r2SCAN+rVV10 run on glassy Al0.74Y0.16B0.1O0.61N0.59 (remark: a learned potential made the glass) finished: optical relative permittivity ε_opt = 3.71, total static dielectric constant = 10.9
r2SCAN+rVV10 run on glassy S61Sb21Si18 (remark: a learned potential made the glass) finished: optical relative permittivity ε_opt = 5.31, total static dielectric constant = 10.2
r2SCAN+rVV10 run on glassy Al2O3-La2O3 (molar ratio 54:46) (remark: a learned potential made the glass) finished: optical relative permittivity ε_opt = 3.49, total static dielectric constant = 16.5
r2SCAN+rVV10 run on amorphous As21Ge21S58 (remark: a learned potential made the glass) finished: optical relative permittivity ε_opt = 5.59, total static dielectric constant = 8.63
r2SCAN+rVV10 run on an amorphous solid of 57.5% CaO, 27.7% Al2O3, 7.9% SiO2, 6.9% MgO by moles (remark: a learned potential made the glass) finished: optical relative permittivity ε_opt = 2.86, total static dielectric constant = 9.87
r2SCAN+rVV10 run on glassy Se53As31Ge16 (remark: a learned potential made the glass) finished: optical relative permittivity ε_opt = 7.86, total static dielectric constant = 11.1
r2SCAN+rVV10 run on glassy Ga2O3-ZnO (molar ratio 48.1:51.9) (remark: a learned potential made the glass) finished: optical relative permittivity ε_opt = 3.70, total static dielectric constant = 12.2
r2SCAN+rVV10 run on glassy Al2O3-SiO2-Y2O3 (molar ratio 42.9:49.6:7.5) (remark: a learned potential made the glass) finished: optical relative permittivity ε_opt = 2.70, total static dielectric constant = 7.74
r2SCAN+rVV10 run on glassy Nb2O5-Ta2O5 (molar ratio 50:50) (remark: a learned potential made the glass) finished: optical relative permittivity ε_opt = 4.47, total static dielectric constant = 24.4
r2SCAN+rVV10 run on amorphous Si81Al19 oxynitride with 48% N (remark: a learned potential made the glass) finished: optical relative permittivity ε_opt = 3.20, total static dielectric constant = 7.16
r2SCAN+rVV10 run on glassy S81Ge12As7 (remark: a learned potential made the glass) finished: optical relative permittivity ε_opt = 4.71, total static dielectric constant = 5.67
r2SCAN+rVV10 run on glassy Se69As26S5 (remark: a learned potential made the glass) finished: optical relative permittivity ε_opt = 7.70, total static dielectric constant = 9.65
r2SCAN+rVV10 run on glassy Se55As33Ga12 (remark: a learned potential made the glass) finished: optical relative permittivity ε_opt = 8.40, total static dielectric constant = 13.5
r2SCAN+rVV10 run on glassy Ge37S33As30 (remark: a learned potential made the glass) finished: optical relative permittivity ε_opt = 11.7, total static dielectric constant = 18.4
r2SCAN+rVV10 run on glassy Si0.68B0.17Al0.09Ba0.06O1.29N0.34 (remark: a learned potential made the glass) finished: optical relative permittivity ε_opt = 2.54, total static dielectric constant = 5.42
r2SCAN+rVV10 run on amorphous Zr55Si37La8 oxynitride with 21% N (remark: a learned potential made the glass) finished: optical relative permittivity ε_opt = 4.34, total static dielectric constant = 18.2